{"formula": "rocksalt SrO", "xc": "r²SCAN+rVV10", "net magnetisation [μB per formula unit]": 0.00}
{"formula": "FeGa2S4", "sg": "I-42m", "xc": "r²SCAN+rVV10", "net magnetisation [μB per formula unit]": 0.00}
{"formula": "CuHgSeI", "sg": "Pna21", "xc": "r²SCAN+rVV10", "net magnetisation [μB per formula unit]": 0.00}
{"formula": "CaC3", "sg": "Immm", "xc": "r2SCAN", "net magnetisation [μB per formula unit]": 0.00}
{"formula": "ErTaO4", "sg": "P2/c", "xc": "r2SCAN", "remark": "4f moments left out", "net magnetisation [μB per formula unit]": 0.00}
{"formula": "Sr2CoO2ClI", "sg": "I4mm", "xc": "r2SCAN", "remark": "another spin order may be lower", "net magnetisation [μB per formula unit]": 2.79}
{"formula": "HfFePtAl", "sg": "F-43m", "xc": "r2SCAN", "net magnetisation [μB per formula unit]": 0.00}
{"formula": "Li2Sm2CuAs3", "sg": "P63mc", "xc": "r2SCAN", "remark": "4f moments left out", "net magnetisation [μB per formula unit]": 0.00}
{"formula": "TiTa2C3", "sg": "P-3m1", "xc": "r2SCAN", "net magnetisation [μB per formula unit]": 0.00}
{"formula": "CdGaAlSiAs4", "sg": "P2221", "xc": "r²SCANh", "net magnetisation [μB per formula unit]": 0.00}
{"formula": "Mn3FeSiAs", "sg": "Pmm2", "xc": "r2SCAN", "net magnetisation [μB per formula unit]": 5.35}
{"formula": "PbHgP2Se6", "sg": "P-1", "xc": "r2SCAN", "net magnetisation [μB per formula unit]": 0.00}